Computed values

formula	space group	system	functional	remark	result
cubic terbium platinum antimonide TbPtSb	F-43m	tellurium atom occupying an antimony lattice site (Te_Sb)	DD-RSH-CAM	further charges may be stable; 4f levels left out	E(+/0) - E_VBM 0.69 eV; E_CBM - E(+/0) 0.00 eV
t-HfO2	-	niobium atom occupying a hafnium lattice site (Nb_Hf)	HSE06	-	E(+/0) - E_VBM 3.84 eV; E_CBM - E(+/0) 2.53 eV; E(0/-) - E_VBM 4.34 eV; E_CBM - E(0/-) 2.03 eV
cubic GeSe2O6	Pa-3	interstitial hydrogen (H_i)	HSE06	-	E(+/0) - E_VBM 3.46 eV; E_CBM - E(+/0) 1.63 eV; E(0/-) - E_VBM 3.96 eV; E_CBM - E(0/-) 1.13 eV
Ba2BiTaO6	C2/m	interstitial H	r2SCAN with HSE06 band edges	The perfect crystal gains by a distortion that a defect or a carrier set off in another calculation, so it is probably unstable at 0 K, and these numbers are for the undistorted form	E(+/-) - E_VBM 2.25 eV; E_CBM - E(+/-) 1.28 eV
orthorhombic Ca4CN4	Pnma	interstitial nitrogen (N_i)	HSE06	-	E(2+/+) - E_VBM 0.01 eV; E_CBM - E(2+/+) 2.78 eV; E(+/0) - E_VBM 1.05 eV; E_CBM - E(+/0) 1.74 eV; E(0/-) - E_VBM 1.84 eV; E_CBM - E(0/-) 0.95 eV
orthorhombic GaAgS2	-	antisite gallium on the sulfur sublattice (Ga_S), on the 4a site, fractional coordinates 0.1, 0.14, 0.61	r2SCAN with HSE06 band edges	further charges may be stable	E(3+/+) - E_VBM 0.50 eV; E_CBM - E(3+/+) 1.88 eV; E(+/0) - E_VBM 1.31 eV; E_CBM - E(+/0) 1.07 eV; E(0/-) - E_VBM 1.94 eV; E_CBM - E(0/-) 0.44 eV
tetragonal magnesium indium tin arsenide MgIn2SnAs4	I-42m	lithium atom occupying a magnesium lattice site (Li_Mg)	DD-RSH-CAM	-	E(0/-) - E_VBM 0.03 eV; E_CBM - E(0/-) 1.01 eV
gallium nitride GaN	-	carbon–aluminum defect pair (C_N–Al_Ga)	HSE06	-	E(3+/0) - E_VBM 0.15 eV; E_CBM - E(3+/0) 3.05 eV; E(0/-) - E_VBM 0.83 eV; E_CBM - E(0/-) 2.37 eV
AgInSeS	Cc	Er on Ag's site	r2SCAN+rVV10 with HSE06 band edges	further charges may be stable; 4f levels left out	E(2+/+) - E_VBM 1.16 eV; E_CBM - E(2+/+) 0.06 eV; E(+/0) - E_VBM 1.21 eV; E_CBM - E(+/0) 0.01 eV
tetragonal MgGeN2	I-42d	nickel atom occupying a magnesium lattice site (Ni_Mg)	r2SCAN with HSE06 band edges	-	E(2+/+) - E_VBM 0.04 eV; E_CBM - E(2+/+) 3.92 eV; E(+/0) - E_VBM 1.29 eV; E_CBM - E(+/0) 2.67 eV; E(0/-) - E_VBM 3.38 eV; E_CBM - E(0/-) 0.58 eV
monoclinic Sn5BF13	P21/c	vacant fluorine site (Va_F), 4e Wyckoff site, (x, y, z) = (0.12, 0.02, 0.5)	HSE06	further charges may be stable	E(+/0) - E_VBM 3.11 eV; E_CBM - E(+/0) 1.81 eV; E(0/-) - E_VBM 3.21 eV; E_CBM - E(0/-) 1.71 eV
Ba3SrO4	Cmmm	N on O's site, site 4h at 0.26 0 0.5	HSE06	-	E(0/-) - E_VBM 2.05 eV; E_CBM - E(0/-) 1.34 eV
Bi3TaO7	P-1	interstitial O	r2SCAN with HSE06 band edges	further charges may be stable	E(0/2-) - E_VBM 1.03 eV; E_CBM - E(0/2-) 2.69 eV
orthorhombic BeSeO3·H2O	P212121	carbon atom occupying an oxygen lattice site (C_O), on the 4a site, fractional coordinates 0.21, 0.83, 0.88	HSE06	-	E(4+/3+) - E_VBM 0.71 eV; E_CBM - E(4+/3+) 5.87 eV; E(3+/2+) - E_VBM 0.75 eV; E_CBM - E(3+/2+) 5.83 eV; E(2+/+) - E_VBM 1.75 eV; E_CBM - E(2+/+) 4.82 eV
YOF	Pnma	O on F's site	r2SCAN with HSE06 band edges	-	E(0/-) - E_VBM 1.31 eV; E_CBM - E(0/-) 5.35 eV
BN	F-43m	Be on B's site next to C on B's site	HSE06	-	E(0/2-) - E_VBM 5.66 eV; E_CBM - E(0/2-) 0.14 eV
cubic Hf3GeO8	P-43m	aluminum atom occupying a germanium lattice site (Al_Ge)	DD-RSH-CAM	-	E(+/-) - E_VBM 1.87 eV; E_CBM - E(+/-) 5.33 eV
monoclinic CsTeSe3	P21/c	iodine atom occupying a selenium lattice site (I_Se), 4e Wyckoff site, (x, y, z) = (0.35, 0.01, 0.71)	DD-RSH-CAM	-	E(+/-) - E_VBM 0.62 eV; E_CBM - E(+/-) 0.87 eV
monoclinic strontium niobium oxide SrNb2O6	P21/c	antisite niobium on the strontium sublattice (Nb_Sr)	HSE06	further charges may be stable	E(3+/2+) - E_VBM 3.14 eV; E_CBM - E(3+/2+) 1.39 eV; E(2+/+) - E_VBM 3.92 eV; E_CBM - E(2+/+) 0.61 eV
hexagonal La2O3	P-3m1	yttrium atom occupying a lanthanum lattice site (Y_La)	HSE06	-	E(+/0) - E_VBM 0.43 eV; E_CBM - E(+/0) 4.88 eV
monoclinic mercury cadmium selenide Hg2CdSe3	Cc	vacant mercury site (Va_Hg), on the 4a site, fractional coordinates 0.0, 0.08, 0.0	r2SCAN+rVV10 with HSE06 band edges	further charges may be stable	E(2+/0) - E_VBM 0.14 eV; E_CBM - E(2+/0) 0.23 eV; E(0/2-) - E_VBM 0.27 eV; E_CBM - E(0/2-) 0.11 eV
SrCa4O5	C2/m	O vacancy, site 2c at 0 0 0.5	HSE06	further charges may be stable	E(2+/+) - E_VBM 2.31 eV; E_CBM - E(2+/+) 2.85 eV; E(+/0) - E_VBM 3.86 eV; E_CBM - E(+/0) 1.31 eV
alpha-TeO2	P41212	sulfur atom occupying an oxygen lattice site (S_O)	HSE06	further charges may be stable	E(4+/0) - E_VBM 1.46 eV; E_CBM - E(4+/0) 2.70 eV; E(0/2-) - E_VBM 3.29 eV; E_CBM - E(0/2-) 0.87 eV
amorphous O0.625Al0.25Hf0.125	-	silicon atom occupying an oxygen site (Si_O), site-to-site average	HSE06	this method failed its lab check; a learned potential made the glass	E(2+/2-) - E_VBM 4.22 eV; E_CBM - E(2+/2-) 1.52 eV
orthorhombic strontium tin sulfide SrSnS3	Pnma	nitrogen atom occupying a sulfur lattice site (N_S), direct coordinates 0.47 0.25 0.1, Wyckoff symbol 4c	r2SCAN with HSE06 band edges	-	E(+/0) - E_VBM 0.66 eV; E_CBM - E(+/0) 0.95 eV; E(0/-) - E_VBM 0.70 eV; E_CBM - E(0/-) 0.91 eV
tetragonal silver zinc aluminum sulfide AgZn2AlS4	I-42m	silicon atom occupying an aluminum lattice site (Si_Al)	HSE06	-	E(+/0) - E_VBM 3.04 eV; E_CBM - E(+/0) 0.04 eV
triclinic Hf2ON2	P1	interstitial hafnium (Hf_i)	HSE06	further charges may be stable	E(+/0) - E_VBM 2.80 eV; E_CBM - E(+/0) 0.35 eV; E(0/3-) - E_VBM 3.11 eV; E_CBM - E(0/3-) 0.05 eV; E(3-/4-) - E_VBM 3.14 eV; E_CBM - E(3-/4-) 0.02 eV
HgP2	Pna21	P vacancy, site 4a at 0.01 0.73 0.15	HSE06	further charges may be stable	E(+/0) - E_VBM 0.71 eV; E_CBM - E(+/0) 1.21 eV; E(0/-) - E_VBM 0.87 eV; E_CBM - E(0/-) 1.05 eV
cubic SiAs4Se8	F-43m	vacant arsenic site (Va_As)	r2SCAN+rVV10 with HSE06 band edges	further charges may be stable	E(+/-) - E_VBM 0.26 eV; E_CBM - E(+/-) 0.77 eV; E(-/2-) - E_VBM 0.45 eV; E_CBM - E(-/2-) 0.58 eV; E(2-/3-) - E_VBM 0.52 eV; E_CBM - E(2-/3-) 0.51 eV
monoclinic sodium dysprosium chloride Na3DyCl6	P21/c	oxygen atom occupying a chlorine lattice site (O_Cl), 4e Wyckoff site, (x, y, z) = (0.25, 0.69, 0.42)	HSE06	4f levels left out	E(2+/+) - E_VBM 0.44 eV; E_CBM - E(2+/+) 6.32 eV; E(+/0) - E_VBM 1.78 eV; E_CBM - E(+/0) 4.98 eV; E(0/-) - E_VBM 1.97 eV; E_CBM - E(0/-) 4.80 eV
rhombohedral NaSn2P3O12	R-3c	chlorine atom occupying an oxygen lattice site (Cl_O), at (0.02, 0.19, 0.91), Wyckoff 36f	r2SCAN with HSE06 band edges	-	E(+/-) - E_VBM 3.96 eV; E_CBM - E(+/-) 1.40 eV
cubic BAs	-	vacancy–arsenic defect pair (Va_B–As_B)	r²SCAN	-	E(+/0) - E_VBM 0.05 eV; E(0/-) - E_VBM 0.53 eV